## Ba3Cu2Sc2O5S2 [I4/mmm], p-type transport
HSE06 + SOC results
300 K Seebeck coefficient when doped to 1e+18 carriers per cubic centimeter: 599 uV/K
300 K Seebeck coefficient when doped to 1e+19 carriers per cubic centimeter: 401 uV/K
300 K Seebeck coefficient when doped to 1e+20 carriers per cubic centimeter: 204 uV/K
300 K Seebeck coefficient when doped to 1e+21 carriers per cubic centimeter: 41 uV/K